Simulation summary

Within DFT (r2SCAN), CrTa₄NbGe₆ in P2/m, monoclinic is found to have an average nearest-neighbor distance at the 6-coordinate Ge site of 2.610 Å.

Mg₂Pt₃O₈ in C2/m, monoclinic (T/K = 600) was studied in DFT (r2SCAN), where its grain-interior phonon thermal conductivity parallel to a at 100 nm grain size equals 3.0 W m-1 K-1, its lattice contribution to the thermal conductivity along b within one grain of size 100 nm equals 9.2 W m-1 K-1 and its grain-interior phonon thermal conductivity parallel to c at 100 nm grain size equals 11 W m-1 K-1.